Calculated properties

* amorphous-SiO2/mostly crystalline HfO2 interface with an oxide layer of Sr and Nb in a 75:25 ratio: r²SCAN with HSE06's opening (remark: a learned potential made the glass) computed energy gap of the slab 4.478 eV
* amorphous-SiO2/mostly crystalline HfO2 interface with an oxide layer of Mg and Nb in a 50:50 ratio: r²SCAN with HSE06's opening (remark: a learned potential made the glass) computed energy gap of the slab 4.144 eV